According to r2SCAN+U, rhombohedral Co1 Ni1 O6 Sn2 (space group R$\bar{3}$) has a crystal density of 6.63 g/cm³ and an energy relative to competing phases of 40 meV/atom.